Simulation summary

Within PET-MAD-S 1.6+D3(BJ) (machine-learned potential), LiAgTeBr₆ (space group R3, No. 146) is found to have a cell volume (hexagonal axes, Z = 3) of 766.7 Å³. HfSnS₃Se (space group P3m1, No. 156) was studied in PBE+D3(BJ), where its cell volume (Z = 1) equals 137.4 Å³. Ir₂B₃ (space group P6₃/mmc, No. 194) was studied in DFT-r2SCAN, where its cell volume (10 atoms) equals 101.5 Å³. Sc₃BN₄ (space group R-3m, No. 166) was studied in CHGNet 0.3.0 (machine-learned potential), where its cell volume (hexagonal axes) equals 234.3 Å³ and its number of formula units Z equals 3. Li₃NbS₄ (space group I-43m, No. 217) was studied in DFT-r2SCAN, where its cell volume equals 1100 Å³ and its number of formula units Z equals 8. WCl₃ (tungsten trichloride) (space group Pm-3m, No. 221) was studied in LAK, where its cell volume (4 atoms) equals 110.5 Å³. ZrSiC₂ (space group P6₃mc, No. 186) was studied in DFT-PBE, where its cell volume equals 107.6 Å³ and its number of atoms in the cell equals 8. Within DFT-PBE, LiNbO₃ (lithium metaniobate) (space group C2/m, No. 12) is found to have a cell volume of 249.7 Å³ and a number of formula units Z of 4. YHfAu₆ (space group P2₁/m, No. 11) was studied in DFT-r2SCAN, where its cell volume equals 301.8 Å³ and its number of atoms in the cell equals 16. Ag₂InO₄ (space group I4₁/a, No. 88) was studied in MACE-MPA-0 (machine-learned potential), where its cell volume (28 atoms) equals 347.8 Å³ and its volume per atom equals 12.42 Å³. Within PET-MAD-S 1.6 (machine-learned potential), HfZrO4 (space group P-4m2) is found to have a cell volume of 67.22 Å³ and a number of atoms in the cell of 6. Within DFT-r2SCAN, Li2PbGeSe2S2 (space group C2) is found to have a cell volume of 364.8 Å³ and a number of formula units Z of 2. P2Se3 (space group P-3m1) was studied in r²SCAN+rVV10, where its cell volume equals 105.6 Å³, its number of formula units Z equals 1 and its volume per atom equals 21.13 Å³. Within r²SCAN+rVV10, Mg2NiH4 (space group I-42m) is found to have a cell volume of 136.4 Å³, a number of formula units Z of 2 and a volume per atom of 9.740 Å³. Au2Ga2SeS3 (space group C2) was studied in DFT-r2SCAN, where its cell volume (16 atoms) equals 358.9 Å³. Within SevenNet-0 (machine-learned potential), Sc₂Ag₃ (space group I4/mmm, No. 139) is found to have a cell volume (Z = 2) of 198.1 Å³.